Task: estimate the r²SCAN result for monoclinic CoTi2S4 in C2/m, No. 12.
Answer: volume of the conventional unit cell (14 atoms) 228.3 Å³

Q: What does r²SCAN give for monoclinic Ta2Pd4Au3 in C2/m, No. 12?
A: The unit cell volume (18 atoms) is 288.6 Å³.

Task: estimate the r²SCAN result for hexagonal Sr3MnN3 in P63/m, No. 176.
Answer: unit cell volume (14 atoms) 266.1 Å³

Q: What does MACE-MPA-0 (machine-learned potential) give for rhombohedral In6GaP2Sb5 in R3m, No. 160?
A: The volume of the conventional unit cell (hexagonal axes) is 1362 Å³ and the number of atoms in the cell is 42.